PET-OMAD-S (machine-learned potential) predicts that HfTaB₂ [Amm2] has a volume of 11.8 Å³/atom.